Calculated properties

1. cotunnite-type calcium hydride: DFT (r2SCAN) conventional cell volume (12 atoms) 142.1 Å³
2. orthorhombic rubidium guanidinate (space group Pnma): r²SCAN+rVV10 conventional cell volume 355.0 Å³, number of atoms in the cell 36
3. orthorhombic ordered CdS0.5Se0.5 (space group I212121): Stillinger-Weber (force field) conventional cell volume 839.3 Å³, number of atoms in the cell 32, volume per atom 26.23 Å³
4. tetragonal Cd2 S1 Te1 (space group I-42d): r²SCAN+SOC conventional cell volume 478.4 Å³, number of formula units Z 4, volume per atom 29.90 Å³
5. orthorhombic ytterbium silver silicide YbAg2Si2 (space group Fmmm): hybrid DFT (HSE06) conventional cell volume (20 atoms) 381.2 Å³
6. rhombohedral Br2 Pb2 Se1 (space group R-3m): r²SCAN+rVV10 conventional cell volume (hexagonal axes) 488.0 Å³, number of atoms in the cell 15, volume per atom 32.53 Å³
7. tetragonal yttrium scandium nitride YScN2 (space group P4/mmm): DFT-LDA conventional cell volume (Z = 1) 49.83 Å³
8. trigonal intermetallic TiRu3Al2 (space group P-3m1): DFT (PBEsol) conventional cell volume (6 atoms) 81.21 Å³
9. rock-salt MgSe (space group Fm-3m): MACE-MPA-0 (machine-learned potential) conventional cell volume 166.4 Å³, number of formula units Z 4
10. tetragonal lanthanum nickel iridium phosphide La2Ni3IrP4 (space group P-4m2): DFT (r2SCAN) conventional cell volume 158.6 Å³, number of formula units Z 1, volume per atom 15.86 Å³
11. orthorhombic strontium chromium oxide SrCr2O4 (space group Pmmn): r²SCAN+U conventional cell volume 351.4 Å³, number of atoms in the cell 28, volume per atom 12.55 Å³
12. hexagonal cadmium telluride (space group P63/mmc): SevenNet-0 (machine-learned potential) conventional cell volume (Z = 2) 117.7 Å³, volume per atom 29.42 Å³
13. La2PdIrGa4 (space group Amm2): BEEF-vdW (remark: doubtful: it relaxed to a cell whose proportions differ from the given one's by over 8%) conventional cell volume 330.5 Å³, number of atoms in the cell 16
14. orthorhombic Ag2 Bi1 Cl4 S2 Sb1 (space group Amm2): PBEsol+D3(BJ) conventional cell volume (20 atoms) 438.6 Å³
15. orthorhombic Al2 As1 In2 N1 Sb2 (space group Fmm2): DFT (r2SCAN) conventional cell volume (Z = 4) 782.0 Å³
16. MoCo7 (space group P-6m2): PET-OMat-S (machine-learned potential) conventional cell volume 89.25 Å³, number of atoms in the cell 8